Calculated properties

We ran r2SCAN+rVV10 on Ba2CdAsP [#36] and found that its n(Ba 5p) per atom summed over filled states is 6.0, its centre of gravity of the occupied Ba 5p states with respect to the top of the valence band is -13.13 eV, its n(Cd 4d) per atom summed over filled states is 10, its centre of gravity of the occupied Cd 4d states with respect to the top of the valence band is -8.60 eV, its n(As 4s) per atom summed over filled states is 1.8 and its centre of gravity of the occupied As 4s states with respect to the top of the valence band is -9.44 eV. When Ba2AgTl3 [#8] is calculated with DFT (r2SCAN), the n(Ba 5p) per atom summed over filled states is 5.9, the Ba 5p-band center vs. EF (occupied states) is -14.27 eV, the n(Ag 4d) per atom summed over filled states is 9.9, the Ag 4d-band center vs. EF (occupied states) is -4.63 eV, the n(Tl 6s) per atom summed over filled states is 1.5 and the Tl 6s-band center vs. EF (occupied states) is -6.47 eV.